{"formula": "NaMn3Br8", "sg": "#12", "xc": "HSE06", "theoretical bandgap [eV]": 0.00}
{"formula": "Sc2Rh5SiB2", "sg": "P4/mbm", "xc": "HSE06 + spin-orbit coupling", "intrinsic σ/τ along the a axis at 300 K [×10¹⁸ per Ω m s]": 45, "intrinsic σ/τ along the a axis at 600 K [×10¹⁸ per Ω m s]": 45, "intrinsic σ/τ along the a axis at 900 K [×10¹⁸ per Ω m s]": 45, "c-axis electrical conductivity per relaxation time σ/τ of the undoped material at 300 K [×10¹⁸ per Ω m s]": 660, "c-axis electrical conductivity per relaxation time σ/τ of the undoped material at 600 K [×10¹⁸ per Ω m s]": 650, "c-axis electrical conductivity per relaxation time σ/τ of the undoped material at 900 K [×10¹⁸ per Ω m s]": 630}